Simulation summary

LaYRu<sub>6</sub>Sn<sub>4</sub> [P6/mmm] was studied in BLYP, where its cell volume equals 254.2 Å³, its number of atoms in the cell equals 12 and its volume per atom equals 21.18 Å³.
spinel LiTi<sub>2</sub>O<sub>4</sub> was studied in rev-vdW-DF2, where its cell volume equals 590.8 Å³ and its number of atoms in the cell equals 56.